Ni3PdPt12 in P4/mmm; r2SCAN; average volume of nickel atoms by Bader partitioning 9.8 Å³; average volume of palladium atoms by Bader partitioning 13.5 Å³; average volume of platinum atoms by Bader partitioning 15.8 Å³
YGaIrO6 in P-31c; r2SCAN; rms displacement of O along c at 298 K 0.084 Å; rms thermal displacement of O atoms normal to the c axis at 298 K 0.078 Å
Heusler LiAg2Sn in Fm-3m; r2SCAN; plasma frequency 7.26 eV; r.m.s. Fermi speed 12.6 ×10⁵ m/s; ρ0 × λ 12.1 ×10⁻¹⁶ Ω m²
GdMoO4Cl in C2/m; r2SCAN+U; B0 75 GPa
Y2O3(110)–Ta(110) interface; r2SCAN+rVV10 (remark: this method failed a lab check: a work of adhesion's change between two substrates); ideal work of separation 1.80 J/m2; work of adhesion (capped at twice the metal surface energy) 1.80 J/m2; θc 112 degrees
KZr2SbSe6 in P-31m; r2SCAN; total magnetic moment per atom 0.00 Bohr magnetons per atom
Pt2RhSe6 in C2/m; r2SCAN+rVV10; unscreened free-electron (Drude) plasma energy 3.10 eV; minimum unscreened plasma energy over polarizations 2.49 eV; energy of the lowest plasmon mode 21.64 eV; total solar absorptance of an opaque surface 48 %; light transmittance τv of a 10 nm layer 21 %; hyperbolic spectral bandwidth Δ(ħω) 0.00 eV
CaYB4 in P6/mmm; PBEsol; basal-plane ρλ 13.32 10⁻¹⁶ Ω m²; c-axis resistivity–mean free path product 75.44 10⁻¹⁶ Ω m²; Poisson's ratio from the Hill-averaged bulk and shear moduli 0.157; longitudinal sound speed in the polycrystalline material 8.937 km/s; transverse acoustic velocity vT in polycrystalline form 5.703 km/s; Debye temperature (elastic) 816.7 K